According to r²SCAN+rVV10, Tl2IrBr2F4 (C2/m) has a Curie temperature of 1.9 K, a mean field temperature of 2.8 K, a Curie Weiss temperature of 2.8 K, a magnon bandwidth of 2.5 meV, a spin wave stiffness of 5.9 meV Å² and an exchange stiffness of 0.01 pJ/m.
According to DFT (r2SCAN), YTiAs (P4/nmm, No. 129) has a Curie temperature of 170 K, a mean field temperature of 255 K, a Curie Weiss temperature of 245 K and a magnon bandwidth of 424 meV.
At the DFT (r2SCAN) level, LaNiO3 (R-3c) shows a Curie temperature of 407 K, a mean field temperature of 733 K, a Curie Weiss temperature of 733 K and a magnon bandwidth of 1030 meV. Experiment gives it a Curie-Weiss temperature of -5 K (fit with temperature-independent susceptibility).
According to DFT (r2SCAN), Ba2RuNbO6 (Fm-3m) has a Curie temperature of 340 K, a mean field temperature of 440 K, a Curie Weiss temperature of 440 K and a magnon bandwidth of 318 meV.
According to r²SCAN+U, CrTiWO6 (P42nm, No. 102) has a Curie temperature of 87 K, a mean field temperature of 149 K, a Curie Weiss temperature of 92 K, a magnon bandwidth of 113 meV, a spin wave stiffness of 54 meV Å² and an exchange stiffness of 0.91 pJ/m.
At the r²SCAN+U level, VO2 (Pbca) shows a Curie temperature of 169 K, a mean field temperature of 215 K, a Curie Weiss temperature of 215 K, a magnon bandwidth of 168 meV, a spin wave stiffness of 245 meV Å² and an exchange stiffness of 3.2 pJ/m. Experiment gives VO2 (rutile, P42/mnm) a Curie-Weiss temperature of -720 K (magnetic susceptibility).
At the r²SCAN+U level, MnInMoF6 (P-31c, No. 163) shows a Curie temperature of 16 K, a mean field temperature of 44 K, a Curie Weiss temperature of 39 K and a magnon bandwidth of 12 meV.
At the r²SCAN+U level, NiPtF6 (P-31c, No. 163) shows a Curie temperature of 9.7 K, a mean field temperature of 11 K, a Curie Weiss temperature of 11 K, a magnon bandwidth of 4.9 meV, a spin wave stiffness of 19 meV Å² and an exchange stiffness of 0.16 pJ/m. When NiPtF6 (LiSbF6 type, R-3) is measured, the Curie-Weiss temperature is 4 K. When NiPtF6 (R-3) is measured, the Curie temperature is 8 K.
According to r²SCAN+U, Tl3Zn2VF9 (P-3m1, No. 164) has a Curie temperature of 0.51 K, a mean field temperature of 0.71 K, a Curie Weiss temperature of 0.71 K, a magnon bandwidth of 0.18 meV, a spin wave stiffness of 0.72 meV Å² and an exchange stiffness of 0.00 pJ/m.
At the DFT (r2SCAN) level, TiV5Mn4 (P4/mmm, No. 123) (remark: may be wrong, to judge by measurements) shows a Curie temperature of 2460 K, a mean field temperature of 3610 K and a Curie Weiss temperature of -6330 K.
According to r²SCAN+U, Cu3Mn(SeO3)4 (P-1, No. 2) has a Curie temperature of 28 K, a mean field temperature of 55 K, a Curie Weiss temperature of -25 K, a magnon bandwidth of 29 meV, a spin wave stiffness of 93 meV Å² and an exchange stiffness of 0.31 pJ/m.
At the DFT (r2SCAN) level, BaSrBiMgO6 (F-43m, No. 216) shows a Curie temperature of 123 K, a mean field temperature of 159 K, a Curie Weiss temperature of 159 K and a magnon bandwidth of 687 meV.